RbPb2ClF4 (Amm2) by HSEsol → magnetic moment per formula unit 0.00 μB
InN3Zr4 (P63/mmc) by DFT (r2SCAN) → magnetic moment per formula unit 0.00 μB
Ag24AuCa7F48 (Cmm2) by DFT (r2SCAN) (remark: the magnetic order is undecided) → magnetic moment per formula unit 7.00 μB
CoFeNi9Pt (P3m1) by PW91 (remark: another spin order may be lower) → magnetic moment per formula unit 10.62 μB
BaInSn4 (P6/mmm) by DFT (PBEsol) → magnetic moment per formula unit 0.00 μB
OsW (Pm-3m) by DFT (r2SCAN) → magnetic moment per formula unit 0.00 μB
InMn2O7Y (Imma) by r2SCAN+rVV10 (remark: another spin order may be lower) → magnetic moment per formula unit 6.00 μB
C4STa5 (R-3m) by r2SCAN+rVV10 → magnetic moment per formula unit 0.00 μB
CaSO4 (P4/nbm) by DFT (PBE) → magnetic moment per formula unit 0.00 μB
Pb2ThO4 (I4/mmm) by DFT (r2SCAN) → magnetic moment per formula unit 0.00 μB
PtSe2Te2V (P-3m1) by r2SCAN+rVV10 (remark: another spin order may be lower) → magnetic moment per formula unit 1.32 μB
ErFe2Si2 (I4/mmm) by hybrid DFT (HSE06) → magnetic moment per formula unit 4.94 μB
FeGa2Ti2 (I41/amd) by DFT (r2SCAN) → magnetic moment per formula unit 0.03 μB
Be2NiPt (P4/mmm) by DFT (r2SCAN) → magnetic moment per formula unit 0.00 μB
thortveitite-type O7Si2Y2 by DFT (r2SCAN) → magnetic moment per formula unit 0.00 μB
Mo2NbReS8 (P-6m2) by PBE+D3(BJ) → magnetic moment per formula unit 0.42 μB
Br6GaNpTl (P42nm) by r2SCAN+U → magnetic moment per formula unit 0.00 μB
As2Ba2Hg (I4/mmm) by r2SCAN+rVV10 → magnetic moment per formula unit 0.00 μB
Ba2Cu3O4Cl2 (I4/mmm) by r2SCAN+D4 → magnetic moment per formula unit 0.97 μB
InSc3 (Pm-3m) by DFT (r2SCAN) → magnetic moment per formula unit 1.90 μB
Bi3Rh (Pnma) by r2SCAN+rVV10 → magnetic moment per formula unit 0.00 μB
CoNi2Pd2 (I4mm) by DFT (PBE) (remark: another spin order may be lower) → magnetic moment per formula unit 3.77 μB
A15 IrV3 (Pm-3n) by DFT (r2SCAN) → magnetic moment per formula unit 0.00 μB
Cu3FeS4 (P21/m) by DFT (PBE) → magnetic moment per formula unit 0.00 μB
SrZr2As3 (P-3m1) by DFT (r2SCAN) → magnetic moment per formula unit 0.00 μB
NaNbS2 (P-6m2) by r2SCAN+rVV10 → magnetic moment per formula unit 0.00 μB
Ni4CoGeO8 (F-43m) by hybrid DFT (HSE06) → magnetic moment per formula unit 3.00 μB
S3Se3Zr2 (Pm) by DFT (r2SCAN) → magnetic moment per formula unit 0.00 μB
AuNiO2 (R-3m) by DFT (PBEsol) → magnetic moment per formula unit 0.86 μB
AuLaNi4 (F-43m) by DFT (r2SCAN) → magnetic moment per formula unit 1.49 μB
La2MnFeO6 (R-3) by DFT (PBEsol) (remark: not the ground state) → magnetic moment per formula unit 1.0 μB
Br2HgO2Pb2 (C2/m) by rev-vdW-DF2 → magnetic moment per formula unit 0.00 μB